Calculated properties

With r²SCAN+rVV10 and r²SCAN, we obtain for ZnInGaSe3S [P1] a strongest infrared line of 330 cm-1, a strongest infrared line's intensity of 281 km/mol, a total infrared intensity of 1545 km/mol and a highest polar longitudinal frequency of 352 cm-1. Calculations on Ca3MoN4 [Pmn21] with r2SCAN yield a strongest infrared line of 639 cm-1, a strongest infrared line's intensity of 2288 km/mol, a total infrared intensity of 8327 km/mol and a highest polar longitudinal frequency of 861 cm-1.